When YBSe$_{3}$ [P2$_{1}$/c, #14] is calculated with r2SCAN shifted to the HSE06 gap, the static refractive index n(0) is 2.66, the ε$_{∞}$ is 7.10, the index of refraction at 589 nm is 2.92, the long-wavelength Δn is 0.125, the refractive-index anisotropy at 589 nm is 0.180 and the direct absorption onset at α = 1 μm⁻¹ is 2.46 eV.
When Na2MgZr2Se6 [C2/m] is calculated with r2SCAN+rVV10, the magnitude of C$_{Q}$(Mg) is 1.42 MHz, the maximum magnesium nuclear quadrupole resonance (NQR) frequency is 0.415 MHz, the zirconium electric field gradient (V$_{zz}$) is -1.03 ×10²¹ V/m², the quadrupole asymmetry parameter for zirconium is 0.36, the magnitude of C$_{Q}$(Zr) is 4.36 MHz and the maximum zirconium nuclear quadrupole resonance (NQR) frequency is 1.28 MHz.
When Pb$_{5}$S$_{4}$Te (010) [Immm, #71] (slab thickness = 12.1 Å) is calculated with r2SCAN+rVV10+SOC (remark: doubtful: it includes the strain energy of another functional's geometry), the surface formation energy is 0.22 J/m².
When Li$_{3}$Y$_{3}$HfS$_{8}$ [R$\bar{3}$m, #166] is calculated with DFT (r2SCAN), the density-of-states mass of conduction electrons is 0.61 m_0, the 300 K effective density of conduction-band states N$_{C}$ is 1.2e+19 cm⁻³, the energy distance from the lowest conduction band to the next is 0.16 eV, the hole effective mass is 1.1 m_0, the m$_{h}$* (DOS) is 3.2 m_0 and the effective DOS N$_{v}$ (T = 300 K) is 1.5e+20 cm⁻³.